## IrPd₃Pt₄ (space group I4/mmm, no. 139)
r²SCAN results
energy above the convex hull: 46 meV/atom
cohesive energy: 5.25 eV per atom
density of states at the Fermi level: 1.55 per eV per atom
bare Sommerfeld coefficient: 29.28 mJ/(mol K²)
calculated density: 17.92 g/cm3
spin-orbit-corrected formation energy per atom: 0.007 eV per atom

## TiCo7 (space group P-6m2), +0.75% biaxial strain in the (0001) plane
PBEsol+DMFT results
γ_el: 56.784 mJ/(mol K²)

## Mg₃V₂O₈ (space group R3̄m, no. 166)
r²SCAN results
C_v(50 K): 17 J/(mol K)
C_v(100 K): 75 J/(mol K)
C_v(200 K): 176 J/(mol K)
C_v(298 K): 231 J/(mol K)
C_v(600 K): 292 J/(mol K)
C_v(1000 K): 312 J/(mol K)

## Zn₂GaPN₄ (space group I4̄, no. 82)
r²SCAN results
50 K vibrational entropy: 4.8 J/(mol K)
100 K vibrational entropy: 26.4 J/(mol K)
200 K vibrational entropy: 76.8 J/(mol K)
298 K vibrational entropy: 123.2 J/(mol K)
600 K vibrational entropy: 232.8 J/(mol K)
1000 K vibrational entropy: 327.2 J/(mol K)

## BaU₂O₆ (space group P4/mmm, no. 123)
harmonic phonons (r2SCAN+U, with PBEsol+U's Born charges) results
ω_upper/ω_lower of the lowest-lying phonon gap (r2SCAN+U, 1 if none): 1.42
zero-point vibrational energy (ZPVE) calculated with r2SCAN+U: 48.6 meV/atom
S_vib (298 K, r2SCAN+U): 234.9 J/(mol K)
harmonic lattice specific heat at T = 298 K at the r²SCAN+U level: 192.6 J/(mol K)

## Ba2RhAu3Sn4 (space group P-4m2)
r²SCAN results
energy above the convex hull: 39 meV/atom
cohesive energy: 3.90 eV per atom
density of states at the Fermi level: 0.56 per eV per atom
bare Sommerfeld coefficient: 13.2 mJ/(mol K²)
calculated density: 9.35 g/cm3
spin-orbit-corrected formation energy per atom: -0.630 eV per atom

## MoPt (space group P4/mmm, no. 123)
PBEsol+DMFT results
γ_el: 5.118 mJ/(mol K²)

## Y₈CoSn₂ (space group C2/m, no. 12)
r²SCAN results
energy above the convex hull: 107 meV/atom
cohesive energy: 4.36 eV per atom
density of states at the Fermi level: 0.53 per eV per atom
bare Sommerfeld coefficient: 13.8 mJ/(mol K²)
calculated density: 5.29 g/cm3
spin-orbit-corrected formation energy per atom: -0.339 eV per atom

## wurtz-stannite Cu₂MnSiS₄
r²SCAN results
50 K vibrational entropy: 24.8 J/(mol K)
100 K vibrational entropy: 73.6 J/(mol K)
200 K vibrational entropy: 161.6 J/(mol K)
298 K vibrational entropy: 228.0 J/(mol K)
600 K vibrational entropy: 357.6 J/(mol K)
1000 K vibrational entropy: 457.6 J/(mol K)

## Y₃Ge₄ (space group Cmcm, no. 63)
r²SCAN results
energy above the convex hull: 0.0 meV/atom
cohesive energy: 4.85 eV per atom
density of states at the Fermi level: 0.28 per eV per atom
bare Sommerfeld coefficient: 4.62 mJ/(mol K²)
calculated density: 5.97 g/cm3

## Cu(IO₃)₂·2H₂O (space group P2₁/c, no. 14)
r2SCAN+rVV10 results
50 K vibrational entropy: 26 J/(mol K)
100 K vibrational entropy: 78 J/(mol K)
200 K vibrational entropy: 180 J/(mol K)
298 K vibrational entropy: 262 J/(mol K)
600 K vibrational entropy: 450 J/(mol K)
1000 K vibrational entropy: 610 J/(mol K)

## Ruddlesden-Popper Sr₂FeO₄
r²SCAN results
energy above the convex hull: 0.0 meV/atom
cohesive energy: 5.33 eV per atom
density of states at the Fermi level: 0.11 per eV per atom
bare Sommerfeld coefficient: 1.82 mJ/(mol K²)
calculated density: 5.37 g/cm3